DFT results

Crystal	Symmetry	Functional	DOS at E_F [per eV per atom]
HfNi3	P63/mmc, hexagonal	r²SCAN	0.27
Cs3Ag2Br7	I4/mmm, tetragonal	r2SCAN+rVV10	0.19